First-principles data

GeSeTe, two-dimensional structure, strained +0.5% along both in-plane axes by vdW-DF-cx (remark: without LO-TO splitting) -> highest phonon wavenumber at q = 0 (without LO–TO splitting) 245 cm-1
intermetallic LaMg2 [P63/mmc, hexagonal], (10-11) slab, top layer La, then LaMg by r2SCAN meta-GGA -> work function 2.98 eV
Mg2Rh3Sb2 (magnesium rhodium antimonide) [R3m, rhombohedral] by r2SCAN meta-GGA -> C11 233 GPa, C12 91.1 GPa, C13 82.3 GPa, C33 218 GPa, C44 64.8 GPa, C14 2.0 GPa
Ag3C3N3Te2S [Cm] by HSE06 hybrid DFT -> highest zone-center phonon frequency of the computed cell 2268 cm-1, ΔE_mix vs. R3m AgCNS and R3m AgCNTe 3.490 meV/atom
Ti3TaC (titanium tantalum carbide) [C2/m, monoclinic] by r²SCAN+DMFT at 600 K with a fixed double counting, paramagnetic -> PM-state E_gap (DMFT) 0.0 eV, ratio of the DMFT effective mass to the band mass 1.13, γ per formula unit (DMFT) 14.5 mJ/(mol K²), maximum DMFT instantaneous local moment √⟨m_z²⟩ 1.58 Bohr magnetons, largest long-lived local moment of the paramagnet along a single axis from dynamical mean-field theory 0.15 Bohr magnetons
Tl2AgBr2Cl2 [Pmm2, orthorhombic] by r²SCAN+rVV10 -> n(Tl 6s) per atom summed over filled states 2.0, Tl 6s-band center vs. VBM (occupied states) -3.47 eV, n(Tl 6p) per atom summed over filled states 0.8, n(Ag 4d) per atom summed over filled states 9.6, Ag 4d-band center vs. VBM (occupied states) -3.91 eV, n(Br 4p) per atom summed over filled states 5.3
Al4Se4TeS [Pmm2, orthorhombic], ε_biax = +1.5% in the (100) plane by DFT (PBEsol) -> ΔE vs. the undeformed cell 2.116 meV/atom, mean in-plane stress σ∥ (positive = tensile) 0.870 GPa
Sn (100)/β-gallia-structured Ga2O3 (100) by r²SCAN+rVV10 with HSE06 band edges -> electron barrier height 0.489 eV
WH2 (tungsten hydride) [P63mc, hexagonal], spin-orbit: if heavy by Eliashberg theory (on r²SCAN's linear response, with PBEsol's spin-orbit correction) -> r2SCAN superconducting coherence length in the clean limit, including any spin-orbit correction 330 nm, superconducting gap variation across the Fermi surface (r2SCAN, SOC-corrected where applicable) 20 %, λ × mean-squared phonon energy from r2SCAN (SOC correction included, if any) 1374 meV²
PtInSi (platinum indium silicide) [P4/nmm, tetragonal] by r2SCAN meta-GGA -> C11 174 GPa, C12 120 GPa, C13 113 GPa, C33 165 GPa, C44 44.6 GPa, C66 29.9 GPa
YGeSi [Cmcm, orthorhombic] by r2SCAN meta-GGA -> avg. Bader charge (Y) 1.63 e, avg. Bader charge (Ge) -0.63 e, avg. Bader charge (Si) -1.00 e
intermetallic Tm6Cu2Al [Immm, orthorhombic] by r²SCAN+rVV10 -> V/N 23.9 Å3/atom